Computed values

tetragonal BaCaTe4 (P4/nbm) / r²SCAN+D3(BJ)-ATM / cell volume V (12 atoms): 416.2 Å³ / volume per atom: 34.68 Å³
rhombohedral YNi2Zn (R-3m) / DFT (r2SCAN) / cell volume V (hexagonal axes): 196.8 Å³ / number of atoms in the cell: 12 / volume per atom: 16.40 Å³
tetragonal Na3CdH5 (I4/mcm) / MACE-MPA-0 (machine-learned potential) / cell volume V (Z = 4): 518.0 Å³ / volume per atom: 14.39 Å³
triclinic gallium orthovanadate (P-1) / DFT (r2SCAN) / cell volume V: 450.7 Å³ / number of atoms in the cell: 36 / volume per atom: 12.52 Å³
tetragonal ruthenium oxide (P4_2/mnm) / DFT (PBEsol) / cell volume V: 61.59 Å³ / number of atoms in the cell: 6
Ti3Ru2Cu (P4/mmm) / DFT (PBEsol) / cell volume V: 84.51 Å³ / number of formula units Z: 1 / volume per atom: 14.08 Å³
La4RhAg3 (Pmm2) / DFT (PBEsol) / cell volume V: 210.2 Å³ / number of atoms in the cell: 8
orthorhombic Ta4Pd8C (Cmmm) / DFT (r2SCAN) / cell volume V: 389.2 Å³ / number of formula units Z: 2
PtCo2Pd (P3m1) / EAM (force field) / cell volume V (Z = 1): 52.27 Å³
orthorhombic Cu2MnZrSe4 (Fmm2) / HISS / cell volume V: 775.2 Å³ / number of atoms in the cell: 32
TiO(TeO3) (Pnma) / r²SCAN+D4 / cell volume V: 336.0 Å³ / number of atoms in the cell: 24
Ba2Mg6Si2Ge (Imm2) / PET-OMat-S (machine-learned potential) / cell volume V (Z = 4): 1155 Å³
tetragonal Ta4Rh (I4/m) / SevenNet-l3i5 (machine-learned potential) (remark: doubtful: it relaxed to a cell whose proportions differ from the given one's by over 8%) / cell volume V: 176.2 Å³ / number of formula units Z: 2
rhombohedral Hf3In2N2 (R-3m) / DFT (r2SCAN) / cell volume V (hexagonal axes, Z = 3): 344.0 Å³
monoclinic PuO2(SeO3) (P2_1/m) / r²SCAN+rVV10 / cell volume V (14 atoms): 205.1 Å³
Ba2Cu2GaF12 (P-1) / DFT (r2SCAN) / cell volume V: 223.6 Å³ / number of formula units Z: 1 / volume per atom: 13.15 Å³
cubic CuTa (Pm-3m) / PET-OMat-S (machine-learned potential) / cell volume V (2 atoms): 30.22 Å³
monoclinic Hf2Ta3As4 (Cm) / PET-MAD-S 1.6 (machine-learned potential) / cell volume V (Z = 2): 355.1 Å³
hexagonal Ca2Pt9B6 (P6/mmm) / DFT (r2SCAN) / cell volume V: 255.2 Å³ / number of atoms in the cell: 17 / volume per atom: 15.01 Å³
rhombohedral Mg6ZnS7 (R-3m) / MACE-MPA-0 (machine-learned potential) / cell volume V (hexagonal axes, Z = 3): 738.3 Å³
monoclinic CaB2C4 (C2) / DFT (r2SCAN) / cell volume V: 158.2 Å³ / number of formula units Z: 2
TlIrTe2 (P-3m1) / SG4 / cell volume V: 106.2 Å³ / number of formula units Z: 1 / volume per atom: 26.56 Å³
orthorhombic YFe2Al (Pmma) / DFT (r2SCAN) / cell volume V: 138.8 Å³ / number of formula units Z: 2
triclinic NpMoO4(OH)2 (P-1) / r²SCAN+U / cell volume V: 113.1 Å³ / number of formula units Z: 1 / volume per atom: 11.31 Å³
monoclinic Y2Ti4In3C3 (C2/c) / DFT (r2SCAN) / cell volume V: 809.8 Å³ / number of atoms in the cell: 48
TiTa2NbO8 (C2/m) / AM05 / cell volume V (Z = 2): 273.6 Å³
orthorhombic GaAlAs2 (Imm2) / DFT (r2SCAN) / cell volume V: 298.7 Å³ / number of atoms in the cell: 16 / volume per atom: 18.67 Å³
tetragonal UAuBi2 (P4/nmm) / DFT (r2SCAN) / cell volume V: 214.5 Å³ / number of formula units Z: 2
hexagonal Pd3Cu2In (P-6m2) / r²SCAN+SOC / cell volume V: 90.63 Å³ / number of formula units Z: 1 / volume per atom: 15.11 Å³
tetragonal Sr4Ti3IrO12 (P4/m) / DFT (r2SCAN) / cell volume V (20 atoms): 239.6 Å³ / volume per atom: 11.98 Å³
stannite AZTS / DFT (PBEsol) / cell volume V (Z = 2): 356.0 Å³
cubic Ba3SrO4 (Pm-3m) / rigid-ion Morse (force field) / cell volume V: 159.6 Å³ / number of formula units Z: 1